DFT results

* AuBi2Sn [No. 59], (100) surface, 3.9 Å film: r2SCAN meta-GGA (remark: doubtful) workfunction 4.29 eV
* BrO4ThV [No. 63]: r2SCAN+rVV10 net magnetization 0.00 μB/atom
* AsBiO6Zn2 [No. 62]: r2SCAN meta-GGA r2SCAN-calculated ε_inf 4.05
* Co3Ge4 [No. 12]: r2SCAN meta-GGA heat of formation -0.01 eV atom⁻¹
* B2Co6Sn5 [No. 189]: r2SCAN meta-GGA mean Bader atomic volume of cobalt 12.2 Å³, mean Bader atomic volume of tin 18.5 Å³, mean Bader atomic volume of boron 7.4 Å³
* Al2Au7Cu [No. 139]: HSE06 hybrid DFT calculated bandgap energy 0.00 eV
* Ag2HgSSnTe3 [No. 8], (11-1) surface, outermost layer Te, subsurface Sn, from the bulk band edges: HSE06 hybrid DFT E_vac − E_CBM 4.85 eV
* PdSe3Te [No. 2]: r2SCAN+rVV10 shifted to the HSE06 gap calculated offset of the absorption onset above the band gap 0.32 eV, optical absorption edge at 10 μm⁻¹ (direct transitions only) 1.09 eV, direct contribution to the absorption coefficient at 589 nm 45 per μm, photovoltaic efficiency limit of a 0.5 μm film from direct optical transitions 15.4 %